| Formula | Space group | Functional | Remark | Result |
|---|---|---|---|---|
| GeSi5C2 | Pmm2 | r2SCAN+SOC | - | volume of the conventional unit cell 119.0 Å³; number of formula units Z 1; volume per atom 14.88 Å³ |
| CaAgBi | F-43m, cubic | DFT (PBEsol) | - | volume of the conventional unit cell (12 atoms) 322.6 Å³; volume per atom 26.88 Å³ |
| V$_{8}$Al$_{4}$CN$_{3}$ | P-3m1, trigonal | DFT (r2SCAN) | - | volume of the conventional unit cell 186.6 Å³; number of atoms in the cell 16; volume per atom 11.66 Å³ |
| Sb$_{2}$Se$_{2}$Te | R-3m, rhombohedral | DFT-LDA | - | volume of the conventional unit cell (hexagonal axes) 409.5 Å³; number of atoms in the cell 15 |
| Cd2Hg3S5 | R3m | DFT (r2SCAN) | - | volume of the conventional unit cell (hexagonal axes) 773.3 Å³; number of formula units Z 3 |
| Y$_{8}$NiAg$_{2}$ | Cm, monoclinic | DFT (r2SCAN) | - | volume of the conventional unit cell (Z = 2) 615.1 Å³ |
| Mg$_{2}$CuO$_{2}$Cl$_{2}$ | I4/mmm, tetragonal | rev-vdW-DF2 | - | volume of the conventional unit cell (14 atoms) 209.9 Å³; volume per atom 14.99 Å³ |
| AgIn$_{5}$Te$_{8}$ | P-42m, tetragonal | DFT (r2SCAN) | - | volume of the conventional unit cell (Z = 1) 504.1 Å³; volume per atom 36.01 Å³ |
| TaNbSe$_{5}$ | Cm, monoclinic | MACE-MPA-0 (machine-learned potential) | doubtful: it relaxed to a cell whose proportions differ from the given one's by over 8% | volume of the conventional unit cell 442.4 Å³; number of atoms in the cell 14 |
| Ti$_{2}$Sn | I4/mmm, tetragonal | rev-vdW-DF2 | - | volume of the conventional unit cell (6 atoms) 111.8 Å³ |
| K$_{2}$NaIrH$_{6}$ | Fm-3m, cubic | DFT (r2SCAN) | - | volume of the conventional unit cell 515.9 Å³; number of atoms in the cell 40 |
| Ca$_{2}$La$_{2}$Ir | P4/mmm, tetragonal | hybrid DFT (HSE06) | - | volume of the conventional unit cell 186.0 Å³; number of atoms in the cell 5 |
| InGa$_{3}$P$_{4}$ | R3m, rhombohedral | GFN1-xTB (tight binding) | - | volume of the conventional unit cell (hexagonal axes) 555.6 Å³; number of formula units Z 3 |
| Sc$_{3}$SeS | P2/m, monoclinic | DFT (r2SCAN) | - | volume of the conventional unit cell 207.6 Å³; number of formula units Z 2 |
| Mg$_{3}$Y$_{2}$Bi$_{4}$ | P-43m, cubic | DFT (r2SCAN) | - | volume of the conventional unit cell (9 atoms) 334.5 Å³ |
| CaPdAuAl$_{2}$ | Fmm2, orthorhombic | DFT (PBEsol) | - | volume of the conventional unit cell 386.1 Å³; number of atoms in the cell 20; volume per atom 19.31 Å³ |
| NiSb$_{2}$Te$_{5}$ | P1, triclinic | r2SCAN+rVV10 | - | volume of the conventional unit cell (Z = 8) 1923 Å³ |
| LiNbOsPb | F-43m | hybrid DFT (HSE06) | - | volume of the conventional unit cell (Z = 4) 260.1 Å³ |
| Hf$_{6}$Al$_{3}$CN$_{2}$ | C2/m, monoclinic | hybrid DFT (HSE06) | - | volume of the conventional unit cell 383.2 Å³; number of atoms in the cell 24 |
| NaMoCl6 | R-3 | DFT-LDA | - | volume of the conventional unit cell (hexagonal axes) 536.9 Å³; number of atoms in the cell 24 |
| Sr$_{2}$MgZn | P4/mmm, tetragonal | DFT (r2SCAN) | - | volume of the conventional unit cell 131.6 Å³; number of formula units Z 1 |
| Ta$_{2}$CoBe$_{3}$ | P6$_{3}$/mmc, hexagonal | DFT (r2SCAN) | - | volume of the conventional unit cell 140.3 Å³; number of formula units Z 2 |
| ZrSnSe$_{4}$ | I-4, tetragonal | DFT-LDA | - | volume of the conventional unit cell 346.6 Å³; number of formula units Z 2 |
| ZrAgGa | C2/m, monoclinic | SevenNet-0 (machine-learned potential) | - | volume of the conventional unit cell (12 atoms) 226.7 Å³; volume per atom 18.89 Å³ |